DFT results

| Compound | Space group | System | Method | Harmonic heat capacity at 298 K by r2SCAN [J/(mol K)] |
|---|---|---|---|---|
| Li₂Al₂W₃TeO₁₆ | P2, No. 3 | - | r2SCAN, harmonic, at constant volume | 418 |
| Ag2SiTe3 | Imm2 | - | r2SCAN+rVV10, harmonic, at constant volume | 142.8 |
| KWO₃ | Pm3̄m, No. 221 | - | r2SCAN+rVV10, harmonic, at constant volume | 96.0 |
| pyrochlore Er₂Hf₂O₇ | - | element: Er, at: L | r2SCAN, harmonic, at constant volume | 218 |
| LaRhSe3 | Pnma | - | r2SCAN, harmonic, at constant volume | 119.0 |
| Zr₄BN | Imma, No. 74 | - | r2SCAN, harmonic, at constant volume | 123.6 |
| tetragonal double perovskite Sr₂GaSbO₆ | - | - | r2SCAN, harmonic, at constant volume | 200 |
| MgBeS2 | I-42d | - | r2SCAN, harmonic, at constant volume | 80.8 |